First-principles data

Within r2SCAN meta-GGA, Rb2Ti4O9 [C2/m] is found to have a maximum polar-mode LO frequency ω$_{LO}$ of 941 cm^-1. Within r2SCAN meta-GGA, orthorhombic Co$_{4}$GeB [Pnma] is found to have a germanium electric field gradient (V$_{zz}$) of 10.2 ×10²¹ V/m², an EFG asymmetry parameter η at the Ge site of 0.97, an absolute value of eQV_zz/h at the germanium nucleus of 48.3 MHz, a highest NQR transition frequency for Ge of 7.39 MHz, a boron electric field gradient (V$_{zz}$) of 0.29 ×10²¹ V/m² and an EFG asymmetry parameter η at the B site of 0.44. Within r2SCAN meta-GGA, rhombohedral ordered Ba$_{0.5}$Sr$_{0.5}$O [R$\bar{3}$m] is found to have a total (electronic + ionic) dielectric constant of 28.7. KCuPu2Te4 [Cmcm] was studied in r2SCAN+rVV10, where its hull distance equals 9 meV per atom, its cohesive energy of the solid equals 3.99 eV/atom, its D$_{calc}$ equals 7.10 g/cm³ and its formation energy E$_{f}$ calculated with spin–orbit coupling (SOC) equals -1.154 eV/atom.